r²SCAN+rVV10 run on Na2Al2O(BO3)2 (P-31c) finished: unit-cell volume = 302.6 Å³, number of atoms in the cell = 26, volume per atom = 11.64 Å³
r²SCAN+rVV10 run on Ba5AcS6 (C2/m) finished: unit cell volume = 758.4 Å³, number of formula units Z = 2
PBEsol run on Fe6Ga (C2/m) finished: unit cell volume = 160.0 Å³, number of atoms in the cell = 14
r²SCAN+U run on trigonal CrSmTeO6 (P-31c, no. 163) finished: conventional cell volume (18 atoms) = 229.3 Å³
HSE06 run on Ga2Si2O7 (C2/m) finished: unit cell volume (Z = 2) = 228.9 Å³
PBE+D3(BJ) run on hexagonal In2NP (P-6m2, no. 187) finished: unit-cell volume (Z = 1) = 84.03 Å³, volume per atom = 21.01 Å³
r2SCAN run on ZrCd2Sb (I-4m2) finished: cell volume V = 176.2 Å³, number of formula units Z = 2
OFR2 run on hexagonal AlNiTa (P-6m2, no. 187) finished: volume of the conventional unit cell (Z = 1) = 42.49 Å³
PBE run on ScGa2AlN4 (P2/m) finished: cell volume V = 79.53 Å³, number of formula units Z = 1
PBEsol run on monoclinic Hf6CN5 (C2/m, no. 12) finished: conventional cell volume = 276.5 Å³, number of atoms in the cell = 24
r2SCAN run on trigonal Co2Ni2Cs4O9 (P-3m1, no. 164) finished: unit cell volume = 359.7 Å³, number of formula units Z = 1, volume per atom = 21.16 Å³
r2SCAN run on tetragonal PtV8Si7As8 (P-4m2, no. 115) finished: unit cell volume (Z = 1) = 349.0 Å³
HSE03 run on rhombohedral Ti2WTaC4 (R3m, no. 160) finished: conventional cell volume (hexagonal axes, 24 atoms) = 247.3 Å³
HSE06 run on monoclinic Pt2RbSe2S (C2/m, no. 12) finished: cell volume (Z = 4) = 633.6 Å³, volume per atom = 26.40 Å³
r²SCAN+rVV10 run on monoclinic RuBiF7 (P2_1/c, no. 14) finished: volume of the unit cell (Z = 4) = 502.6 Å³
Tersoff (force field) run on hexagonal silica (P6_422, no. 181) finished: cell volume = 128.5 Å³, number of formula units Z = 3, volume per atom = 14.28 Å³
r2SCAN run on orthorhombic ordered Ta0.5Nb0.5Ni3 (Cmmm, no. 65) finished: conventional cell volume (16 atoms) = 192.7 Å³
MACE-MPA-0 (machine-learned potential) run on HfZrCN (R3m) finished: unit cell volume (hexagonal axes, Z = 3) = 147.2 Å³
PBEsol run on rhombohedral Sc2SbTe (R3m, no. 160) finished: unit cell volume (hexagonal axes, Z = 3) = 296.5 Å³, volume per atom = 24.71 Å³
PBEsol run on orthorhombic CdMnB4H16 (Cmm2, no. 35) finished: unit cell volume = 375.7 Å³, number of atoms in the cell = 44, volume per atom = 8.539 Å³
r²SCAN+rVV10 run on C5H7BClNO2 (Pc) finished: cell volume = 339.3 Å³, number of formula units Z = 2
PBEsol run on monoclinic Ag5Pd4 (C2/m, no. 12) finished: volume of the conventional unit cell = 281.7 Å³, number of atoms in the cell = 18
PBE+U run on SrCa3Mn4O12 (Pm) finished: unit cell volume (20 atoms) = 221.2 Å³, volume per atom = 11.06 Å³
optB88-vdW run on orthorhombic Sn2GaPtBa (Imm2, no. 44) finished: unit cell volume = 270.9 Å³, number of atoms in the cell = 10
HSE06+D3 run on monoclinic Sb2STe2 (P2/m, no. 10) finished: conventional cell volume = 298.8 Å³, number of formula units Z = 2
r2SCAN run on orthorhombic GaBNP (Pmc2_1, no. 26) finished: unit-cell volume = 94.56 Å³, number of atoms in the cell = 8, volume per atom = 11.82 Å³
r2SCAN run on hexagonal AlNi3B (P6_3/mmc, no. 194) finished: volume of the unit cell (10 atoms) = 102.8 Å³
r2SCAN run on orthorhombic Ag2GeSe2S (Cmc2_1, no. 36) finished: unit-cell volume (24 atoms) = 585.8 Å³, volume per atom = 24.41 Å³
TM run on LuAu2Si2 (I4/mmm) finished: cell volume (Z = 2) = 175.5 Å³
PBEsol run on tetragonal Nb2PbCaO6 (P4/mmm, no. 123) finished: unit-cell volume (10 atoms) = 128.8 Å³, volume per atom = 12.88 Å³
PET-OMat-S (machine-learned potential) run on cubic ordered Mg0.75Zn0.25Te (P-43m, no. 215) finished: cell volume V (8 atoms) = 266.5 Å³, volume per atom = 33.32 Å³
r²SCAN+rVV10 run on orthorhombic Ga2ZnCuNiGd (Cmcm, no. 63) finished: unit-cell volume (24 atoms) = 384.0 Å³, volume per atom = 16.00 Å³